Computed values

* SrSn(PO4)2 [C2/c]: r2SCAN compression modulus 74 GPa
* Cs2NpO4 [I4/mmm]: HSE06 calculated band-gap energy 3.33 eV
* Li2SrNpBr8 [P-1]: r²SCAN+U ΔH_f -1.83 eV atom⁻¹
* Pnma GaO2H(100) on P2/c YTaO4(010): r²SCAN+rVV10 interfacial work of separation 0.82 J/m², shortest film–substrate distance 1.62 Å, interface dipole Δ -0.80 eV
* Cs2KRuCl6 [Fm-3m]: HSE06 calculated E_g (direct) 2.19 eV
* MgP2O6 [P-31m], on the lattice of MgAs2O6: PBEsol lowest optical-branch frequency at the BZ center (negative for an imaginary mode) 179.5 cm⁻¹
* Y2FeSn6 [Cmmm]: r2SCAN principal EFG component V_zz at the Y site -0.76 ×10²¹ V/m², Y quadrupolar asymmetry parameter η_Q 0.76, principal EFG component V_zz at the Fe site -1.67 ×10²¹ V/m², Fe quadrupolar asymmetry parameter η_Q 0.38
* Pu3Co [Cmcm]: r2SCAN interband contribution to ε_2 at 3 eV 17, interband contribution to ε_2 at 5 eV 7.8